Formula	Symmetry	Case	Functional	Remark	Result
C4H2F2N2O3	P212121	-	r2SCAN+rVV10	-	Pugh's ductility index (B/G) 2.19; speed of sound (longitudinal) 3.59 km/s; transverse sound velocity 1.91 km/s; average sound velocity 2.14 km/s; Debye temperature 293 K; lower limit of lattice thermal conductivity 0.88 W/mK
α-Al2O3	R-3c	Ge–Ge complex (Ge_Al–Ge_Al)	HSE06	some electrons of Ge_Al–Ge_Al(-4) may be the host's own; some electrons of Ge_Al(-3) may be the host's own	Eb (isolated defects minus complex) for Ge_Al³⁻ + Ge_Al⁻ ⇌ (Ge_Al–Ge_Al)⁴⁻ -0.48 eV